Q: What does r2SCAN+rVV10 give for monoclinic CsBa$_{2}$I$_{5}$ [P2$_{1}$/c, monoclinic]?
A: The total spin moment is 0.00 μB per formula unit.

Q: What does r2SCAN give for orthorhombic Sr$_{2}$La$_{4}$Cu$_{4}$O$_{13}$ [Cmmm, orthorhombic]?
A: The total spin moment is 0.00 μB per formula unit.

Q: What does r2SCAN give for trigonal Li$_{2}$HfP$_{2}$ [P$\bar{3}$m1, trigonal]?
A: The total spin moment is 0.00 μB per formula unit.

Q: What does r2SCAN+rVV10 give for tetragonal Si$_{4}$TeBr$_{6}$ [I$\bar{4}$, tetragonal]?
A: The total spin moment is 0.00 μB per formula unit.

Task: estimate the r2SCAN result for hexagonal CoIr$_{2}$ [P$\bar{6}$2m, hexagonal].
Answer: total spin moment 0.00 μB per formula unit

Task: estimate the r2SCAN result for CuScS2 [P3m1].
Answer: total spin moment 0.00 μB per formula unit

Task: estimate the r2SCAN result for tetragonal RbAsN$_{2}$ [I$\bar{4}$2d, tetragonal].
Answer: total spin moment 0.00 μB per formula unit

Q: What does PBEsol give for hexagonal KYPt$_{2}$As$_{2}$ [P6$_{3}$/mmc, hexagonal]?
A: The total spin moment is 0.00 μB per formula unit.

Q: What does r2SCAN give for Fe7C3 [P63mc]?
A: The total spin moment is 14.89 μB per formula unit.

Task: estimate the r2SCAN+rVV10 result for Ge2Sb4Se3 [R-3m].
Answer: total spin moment 0.00 μB per formula unit

Task: estimate the HISS result for cubic Pd$_{7}$Ni [Fm$\bar{3}$m, cubic].
Answer: total spin moment 3.88 μB per formula unit

Q: What does r2SCAN give for hexagonal TbHBr$_{2}$ [P6$_{3}$/mmc, hexagonal] (remark: 4f moments left out)?
A: The total spin moment is 0.00 μB per formula unit.

Q: What does r2SCAN give for hexagonal ScRh$_{3}$B [P6$_{3}$/mmc, hexagonal] (remark: the magnetic order is undecided)?
A: The total spin moment is 0.19 μB per formula unit.

Task: estimate the PBEsol result for trigonal CoRuNi [P3m1, trigonal].
Answer: total spin moment 0.00 μB per formula unit

Task: estimate the r2SCAN+U result for monoclinic MgMnF$_{4}$ [P2$_{1}$/c, monoclinic].
Answer: total spin moment 0.00 μB per formula unit

Q: What does r2SCAN+rVV10 give for triclinic C$_{10}$H$_{12}$Cl$_{4}$MnN$_{2}$ [P$\bar{1}$, triclinic]?
A: The total spin moment is 5.00 μB per formula unit.